triclinic Sc7Hf12TiMo4N24H [P1, No. 1], spin-unpolarized / r²SCAN / volume 11.0 Å³/atom
Cu2AgZn [Pmmn] / r²SCAN / volume 13.4 Å³/atom